DFT results

When orthorhombic Y₂CrFeIn (Pmmm) (1:1 superlattice) is calculated with DFT-LDA, the near-Fermi-level density of states (DOS, window half-width ≈ 0.4 eV) is 0.974 states/eV per atom.
We ran r2SCAN+U shifted to the HSE06 gap on monoclinic RbCeSi₂O₆ (C2/c) and found that its direct absorption edge (α = 1 μm⁻¹) is 4.43 eV, its calculated energy difference ΔE (absorption onset minus band gap) is 0.01 eV, its direct absorption edge (α = 10 μm⁻¹) is 8.07 eV, its direct contribution to the absorption coefficient at 589 nm is 0.00 per μm and its ideal PCE at 0.5 μm absorber thickness (direct transitions only) is 0.0 %.
We ran DFT (r2SCAN) on lithium niobite (LiNbO₂) and found that its r.m.s. amplitude of thermal vibration of Li along the c-axis at T = 298 K is 0.100 angstrom, its square root of the mean-square displacement (MSD) of Li along an axis normal to c at 298 K is 0.119 angstrom, its r.m.s. amplitude of thermal vibration of Nb along the c-axis at T = 298 K is 0.051 angstrom, its square root of the mean-square displacement (MSD) of Nb along an axis normal to c at 298 K is 0.043 angstrom, its r.m.s. amplitude of thermal vibration of O along the c-axis at T = 298 K is 0.063 angstrom and its square root of the mean-square displacement (MSD) of O along an axis normal to c at 298 K is 0.064 angstrom.
When tetragonal strontium hydride iodide (P4/nmm) is calculated with r2SCAN+rVV10 and r2SCAN, the ν of the strongest IR band is 759 cm-1, the I_IR of the strongest band is 2205 km/mol, the total infrared intensity is 3410 km/mol and the highest polar longitudinal optical phonon frequency is 1001 cm-1.